Computed values

Crystal & Symmetry & Theory & Remark & Result \\
\hline
hexagonal CaNi₂Ga₉ & P6/mmm & DFT (r2SCAN) & - & cell volume 205.3 Å³; number of formula units Z 1 \\
trigonal ordered Mg₀.₅Zn₀.₅O & P3m1 & PET-OMat-S (machine-learned potential) & - & cell volume 49.23 Å³; number of atoms in the cell 4 \\
LiMg2Ni3H9 & P-3m1 & DFT (r2SCAN) & - & cell volume (15 atoms) 105.7 Å³ \\
B2 TiRh & - & DFT (r2SCAN) & - & cell volume 29.52 Å³; number of formula units Z 1 \\
monoclinic Ir₅ZnAl₃Si & C2/m & DFT (r2SCAN) & - & cell volume 531.2 Å³; number of atoms in the cell 40; volume per atom 13.28 Å³ \\
delta1-MoN & - & PBE+rVV10L & - & cell volume 20.25 Å³; number of atoms in the cell 2; volume per atom 10.12 Å³ \\
tetragonal Sr₂MgRh₃As₄ & P-4m2 & DFT (r2SCAN) & - & cell volume (10 atoms) 196.5 Å³ \\
trigonal BaCa₂As₂ & P-3m1 & DFT (LDA) & - & cell volume 155.1 Å³; number of atoms in the cell 5 \\
orthorhombic Sr₄Cu₃NiGe₂Si₂ & Fmm2 & MACE-MPA-0 (machine-learned potential) & - & cell volume 1082 Å³; number of atoms in the cell 48; volume per atom 22.54 Å³ \\
hexagonal Nb₂TaN₃ & P-6m2 & DFT (PBEsol) & - & cell volume (Z = 2) 127.8 Å³ \\
CaCu5-type YNi₅ & - & DFT (LDA) & doubtful & cell volume 75.54 Å³; number of atoms in the cell 6 \\
trigonal Al₃AsSb₂ & P3m1 & PET-OMat-S (machine-learned potential) & - & cell volume (6 atoms) 167.7 Å³; volume per atom 27.95 Å³ \\
monoclinic C₆H₁₅N₃O₇ & P2₁ & rVV10 & - & cell volume (62 atoms) 528.1 Å³ \\
monoclinic Ta₂TiRuO₈ & P2/m & SevenNet-l3i5 (machine-learned potential) & - & cell volume (12 atoms) 138.1 Å³ \\
orthorhombic Fe₄Ni & Fmmm & DFT (r2SCAN) & - & cell volume (Z = 4) 230.4 Å³ \\
RbTaP2O8 & C2/m & hybrid DFT (HSE06) & - & cell volume (24 atoms) 393.0 Å³; volume per atom 16.38 Å³ \\
triclinic Cs₂Sb₃As₃Te & P-1 & r2SCAN+rVV10 & - & cell volume 1412 Å³; number of formula units Z 4 \\
monoclinic Na₂ZrSe₃ & C2/m & r2SCAN+rVV10 & - & cell volume (Z = 4) 564.7 Å³; volume per atom 23.53 Å³ \\
Al2In2PAsSb2 & Fmm2 & DFT (LDA) & - & cell volume 867.7 Å³; number of atoms in the cell 32 \\
rhombohedral CuGe₄S₂Se₃ & R3m & PET-OMAD-S (machine-learned potential) & - & cell volume (hexagonal axes, Z = 3) 580.1 Å³ \\
cubic Mg₃Gd & Fm-3m & DFT (r2SCAN) & not the ground state & cell volume (16 atoms) 394.7 Å³; volume per atom 24.67 Å³ \\
orthorhombic BaCu₂Si & Pmmn & MACE-MPA-0 (machine-learned potential) & - & cell volume 175.9 Å³; number of atoms in the cell 8 \\
CdAs2O6 & P-31m & MACE-MPA-0 (machine-learned potential) & - & cell volume (9 atoms) 105.2 Å³ \\
triclinic Li₂HAsS₄ & P1 & DFT (PBEsol) & - & cell volume (8 atoms) 150.8 Å³; volume per atom 18.85 Å³ \\
tetragonal Zr₂Pd₂InSb & I-42d & DFT (r2SCAN) & - & cell volume (24 atoms) 514.6 Å³ \\
monoclinic Rb₁₂O₅F₂ & C2/m & DFT (r2SCAN) & - & cell volume (38 atoms) 1002 Å³ \\
YPd2P2 & I4/mmm & DFT (LDA) & - & cell volume 156.8 Å³; number of formula units Z 2; volume per atom 15.68 Å³ \\
monoclinic HfZrTi₂Si₃Ge & Pm & PET-OMAD-S (machine-learned potential) & - & cell volume 128.6 Å³; number of formula units Z 1 \\
monoclinic PbBi₃ & C2/m & r2SCAN+rVV10 & - & cell volume 541.1 Å³; number of formula units Z 4 \\
orthorhombic MgCuP & Pnma & DFT (r2SCAN) & - & cell volume (Z = 4) 176.0 Å³; volume per atom 14.67 Å³ \\
tetragonal Ag₂CuPS₄ & P-42₁m & hybrid DFT (HSE06) & - & cell volume (16 atoms) 326.7 Å³ \\
chalcopyrite ZnSiP₂ & I-42d & DFT (r2SCAN) & - & cell volume (Z = 4) 302.4 Å³ \\